Calculated properties

DFT (r2SCAN) gives hexagonal AlPdY [P6̄2m, hexagonal] a crystal density of 6.19 g/cc, an energy relative to the most stable decomposition products of 16 meV per atom, a cohesive energy per atom of 4.84 eV per atom and an electronic density of states at the Fermi level N(EF) of 0.66 per eV per atom.